Calculations on Ge–Sb–Te–Se glass (14 at.% Ge, 20 at.% Sb, 16 at.% Te and 50 at.% Se) with r2SCAN (remark: a learned potential made the glass) yield a dielectric constant κ (static) of 16.1.
Calculations on Ba₃MgSn₃ (C2/m) with r2SCAN yield a 5p-projected electron count per Ba site in the occupied bands of 6.0, an occupied Ba 5p band center relative to the Fermi level of -14.37 eV, a 5s-projected electron count per Sn site in the occupied bands of 1.7, an occupied Sn 5s band center relative to the Fermi level of -7.25 eV, a 5p-projected electron count per Sn site in the occupied bands of 3.8 and an occupied Sn 5p band center relative to the Fermi level of -1.89 eV.
With r2SCAN+rVV10 with HSE06 band edges, we obtain for the P3̄m1 PtSe₂(0001)/Fm3̄m BaS(100) contact (remark: this method failed a lab check: a barrier's change between two metals on one substrate) an n-type barrier height of 2.17 eV and a p-type barrier height of 0.896 eV.
With r2SCAN+rVV10, we obtain for Ba₅BiP₂ (I4/mcm) a N(E_F) with SOC of 0.09 per eV per atom.
With r2SCAN, we obtain for YZrGa₄ (Immm) a Re ε_r at 633 nm wavelength of 3.8 and an optical dielectric constant (imaginary part, 633 nm) of 18.
Calculations on VMn₂ (Fd3̄m) with MS2 yield a formation energy per atom of 0.0 eV atom⁻¹.
Calculations on CCl₂F₂ (Fdd2) with r2SCAN+rVV10 yield an electric field gradient V_zz at C of 1.17 ×10²¹ V/m², an EFG asymmetry (C) of 0.82, an electric field gradient V_zz at Cl of 39.0 ×10²¹ V/m², an EFG asymmetry (Cl) of 0.00, an abs(C_Q) for Cl of 77.1 MHz and a highest Cl NQR frequency of 38.6 MHz.
Calculations on Mg₂AgGa (P4/mmm) with r2SCAN yield a Mg–Ag nearest-neighbor distance of 2.87 Å and a Mg–Ga nearest-neighbor distance of 2.88 Å.